Calculated properties

Crystal; Symmetry; Functional; Real part ε_1 of the complex permittivity for 633 nm light; Imaginary part of the relative permittivity at 633 nm
Pt2La3Ge3; Cmcm, no. 63; r2SCAN meta-GGA; 3.6; 15
AuSrSi2; P21/m, no. 11; r2SCAN meta-GGA; 3.7; 19
GaCoLa2Sb; P4/mmm, no. 123; r2SCAN+rVV10; 5.3; 18
Zn4CoTi5; P4/mmm, no. 123; r2SCAN meta-GGA; 2.0; 20
Pt5MgSi; P4/mmm, no. 123; r2SCAN meta-GGA; -0.61; 23
MgBaSb2; P4/nmm, no. 129; r2SCAN+rVV10; 5.7; 2.6
InPt6Pa; P4/mmm, no. 123; r2SCAN meta-GGA; 13; 32
BaIrO3; P63mc; r2SCAN meta-GGA; 3.4; 0.18
tantalum disilicide; I4/mmm, no. 139; r2SCAN meta-GGA; 9.8; 20
AlCuRu; Cmmm, no. 65; r2SCAN meta-GGA; -0.15; 24
IrNiTa2; I4/mmm, no. 139; r2SCAN meta-GGA; -1.2; 33
NbHf4C5; I4/m, no. 87; r2SCAN meta-GGA; 8.3; 13